Task: estimate the r²SCAN result for Cu3PSeS3 (Pmn2_1).
Answer: electronic permittivity by r2SCAN 9.46